Crystal & Space group & Case & Method & Remark & Result \\
\hline
Ga6NAs5 & P3m1 & - & DFT-PBEsol & - & cell volume per atom 20.8 Å^3/atom \\
SrLa2Hg3 & No. 123 & - & DFT-r2SCAN & without LO-TO splitting & highest-frequency Γ mode without LO–TO splitting 105 1/cm \\
Zr2TiRu5B2 & No. 127 & - & DFT-r2SCAN & - & per-atom electron population of the occupied B(2p) states 2.4; centre of gravity of the occupied B 2p states with respect to the Fermi energy -3.97 eV \\
K2Li2MoO4 & No. 12 & - & CHGNet 0.3.0 (machine-learned potential) & without LO-TO splitting & highest-frequency Γ mode without LO–TO splitting 549 1/cm \\
Sr2Pt4Ge3As & No. 115 & - & DFT-r2SCAN & - & enthalpy of formation -0.85 eV/atom \\
AgSc(SeO4)2 & C2/m & electrons & HSE06+SOC & - & peak τ-scaled power factor σS²/τ at room temperature under the constraint abs(S) ≥ 100 μV K⁻¹ 3.1 ×10¹⁰ W/(m K² s); peak τ-scaled power factor σS²/τ at 600 K under the constraint abs(S) ≥ 100 μV K⁻¹ 17 ×10¹⁰ W/(m K² s) \\
MgIr & No. 65 & - & DFT-r2SCAN & - & hyperbolic window width 0.00 eV; mean ε2 over 800–2500 nm (interband only, no Drude term) 37 \\
Mg17Al11Si & No. 8 & - & DFT-r2SCAN & - & Al 3p projected DOS at the Fermi level (states/eV per Al atom) 0.30; Si 3p projected DOS at the Fermi level (states/eV per Si atom) 0.30 \\